First-principles data

MgCuSn [F-43m] by r²SCAN => cell volume V 235.8 Å³, number of atoms in the cell 12
PdSb<sub>5</sub> [P-3m1] by LDA => volume of the conventional unit cell 149.6 Å³, number of formula units Z 1
BeTe [P4<sub>2</sub>/mnm] by GFN1-xTB (tight binding) => volume of the unit cell 180.6 Å³, number of formula units Z 4
In<sub>2</sub>Ga<sub>3</sub>Al<sub>2</sub>As<sub>7</sub> [R3m] by GFN1-xTB (tight binding) => cell volume V (hexagonal axes, Z = 3) 999.0 Å³
La2AlInO2 [P4mm] by MACE-MPA-0 (machine-learned potential) => conventional cell volume 137.6 Å³, number of formula units Z 1
double perovskite LiLa<sub>2</sub>NbO<sub>6</sub> by r²SCAN => unit cell volume (Z = 2) 258.0 Å³
TaRh<sub>2</sub>Al [P4/mmm] by r²SCAN => unit-cell volume (4 atoms) 57.61 Å³, volume per atom 14.40 Å³
BiCuOSe [P4/nmm] by PBE => unit-cell volume 142.5 Å³, number of atoms in the cell 8
CsHgBr<sub>3</sub> [P6<sub>3</sub>/mmc] by PBEsol => unit-cell volume (10 atoms) 346.0 Å³
CaO<sub>3</sub> [Aea2] by optB88-vdW => unit cell volume 196.7 Å³, number of formula units Z 4
YCF [C2/m] by r²SCAN => cell volume V (12 atoms) 169.6 Å³, volume per atom 14.13 Å³
Tl<sub>2</sub>SnAs<sub>2</sub>S<sub>6</sub> [P-3] by r²SCAN+rVV10 => cell volume 276.8 Å³, number of formula units Z 1
LaScIn [P4/nmm] by r²SCAN => volume of the conventional unit cell (Z = 2) 180.9 Å³
KBa<sub>4</sub>Sb<sub>3</sub>O [I4/mcm] by r²SCAN => volume of the unit cell 1323 Å³, number of atoms in the cell 36
MoFe<sub>3</sub>B<sub>4</sub> [Pm] by PET-OMat-S (machine-learned potential) => unit cell volume (Z = 1) 69.91 Å³
LiHgP [F-43m] by PET-OMAD-S (machine-learned potential) => unit-cell volume (12 atoms) 222.3 Å³